- Mg3IrAu2 (P4/mmm, tetragonal): r²SCAN volume 17 Å³ per atom
- SiS2 (I4_1/acd, tetragonal): r2SCAN+rVV10 incompressibility 21 GPa
- Ba2Zn2GeSi (P4mm, tetragonal): r²SCAN average net Bader charge per Ba atom 1.14 e, average net Bader charge per Zn atom 0.05 e, average net Bader charge per Ge atom -1.21 e, average net Bader charge per Si atom -1.18 e
- Tm2AgIn (P4/mmm, tetragonal), V_{In}^0 center, at the In-rich extreme: r²SCAN formation energy 2.1 eV